Calculated properties

Crystal  Space group  Theory  Result
Ta2HfAsP2  Amm2  DFT-PBEsol  conventional cell volume (12 atoms) 200.6 Å³; volume per atom 16.72 Å³
Au4Ag4Ge  I4/mmm  DFT-PBEsol  unit-cell volume (Z = 2) 303.8 Å³
PdPtGe4  Pnc2  DFT-r2SCAN  unit cell volume 216.1 Å³; number of formula units Z 2; volume per atom 18.01 Å³
ScNi9Zn2  P4/mmm  DFT-r2SCAN  volume of the conventional unit cell 137.8 Å³; number of formula units Z 1
CsAg4Mn3Cl12  R32  r²SCAN+U+rVV10  unit-cell volume (hexagonal axes, Z = 3) 1580 Å³; volume per atom 26.34 Å³
CaLu3Au4  Im-3m  DFT-r2SCAN  conventional cell volume (16 atoms) 348.8 Å³; volume per atom 21.80 Å³
K2TiMoO6  P4/mmm  DFT-PBEsol  unit cell volume (10 atoms) 119.5 Å³
NbMnFeAl  F-43m  DFT-PBEsol  cell volume 203.9 Å³; number of formula units Z 4; volume per atom 12.75 Å³
ordered Ta0.25Nb0.75Te2  P2/m  PBE+D3(BJ)  volume of the unit cell 307.7 Å³; number of atoms in the cell 12
Re2AlSi2  I4/mmm  DFT-PBE  unit cell volume (Z = 2) 135.9 Å³
MgBeZn2S4  P3m1  DFT (LDA)  unit cell volume 145.1 Å³; number of atoms in the cell 8
rock-salt TaC  Fm-3m  DFT-PBE  volume of the unit cell 89.68 Å³; number of formula units Z 4; volume per atom 11.21 Å³